Calculated properties

LiTiF5 (space group Immm) was studied in DFT-r2SCAN, where its unit cell volume equals 180.9 Å³, its number of formula units Z equals 2 and its volume per atom equals 12.92 Å³.
Within DFT-r2SCAN, Mn2HfZr2S8 (space group C2/m) is found to have a unit cell volume of 561.4 Å³ and a number of formula units Z of 2.